Calculated properties

potassium hexafluoroplatinate(IV) (K<sub>2</sub>PtF<sub>6</sub>) (P-3m1) by SevenNet-0 (machine-learned potential) → unit cell volume 142.7 Å³, number of formula units Z 1, volume per atom 15.85 Å³
MnBaO<sub>2</sub>At (Cmcm) by r²SCAN+U+rVV10 → volume of the unit cell (Z = 4) 489.0 Å³, volume per atom 24.45 Å³
TiCo2Al2 (I4/mmm) by PET-OMat-S (machine-learned potential) → unit cell volume 134.2 Å³, number of formula units Z 2
BiRuMnP<sub>3</sub> (Pm) by MACE-MPA-0 (machine-learned potential) → conventional cell volume 98.97 Å³, number of formula units Z 1
In<sub>4</sub>Pt<sub>6</sub>TaHf<sub>5</sub>Sb<sub>2</sub> (C2) by DFT (r2SCAN) → conventional cell volume 762.1 Å³, number of formula units Z 2
GaPt<sub>3</sub>Pd<sub>2</sub> (P6<sub>3</sub>/mcm) by DFT (r2SCAN) → unit cell volume (12 atoms) 179.2 Å³
HfNa<sub>2</sub>SeO<sub>6</sub> (R-3) by DFT (r2SCAN) → volume of the unit cell (hexagonal axes) 326.8 Å³, number of formula units Z 3
Ca2Au3In4 (Pnma) by DFT (r2SCAN) → unit cell volume (36 atoms) 843.1 Å³
HgCd<sub>2</sub>Te<sub>3</sub> (P3m1) by MACE-MPA-0 (machine-learned potential) → unit cell volume 221.4 Å³, number of formula units Z 1, volume per atom 36.89 Å³
Ag<sub>3</sub>Rh<sub>3</sub>Ru<sub>2</sub> (Pmm2) by DFT (PBEsol) → unit cell volume 116.6 Å³, number of formula units Z 1
AlNaS<sub>2</sub> (R3m) by DFT (PBEsol) → unit-cell volume (hexagonal axes, Z = 3) 215.4 Å³, volume per atom 17.95 Å³
IrScSi<sub>3</sub> (I4mm) by DFT (PBEsol) → unit-cell volume (Z = 2) 161.0 Å³
Ag<sub>2</sub>BeGeTe<sub>4</sub> (I-42m) by DFT (PBEsol) → volume of the conventional unit cell 448.2 Å³, number of formula units Z 2
2H-vanadium diselenide (P6<sub>3</sub>/mmc) by PBE+D3(BJ) → cell volume 115.1 Å³, number of formula units Z 2
AlInO<sub>3</sub> (R3c) by DFT (PBEsol) → volume of the conventional unit cell (hexagonal axes, 30 atoms) 306.1 Å³
ZrCoGeH (P4/nmm) by DFT (r2SCAN) → cell volume (Z = 2) 96.00 Å³, volume per atom 12.00 Å³